First-principles data

When α-Ta2C (P-3m1) is calculated with DFT (PBEsol), the bulk elastic modulus is 272 GPa.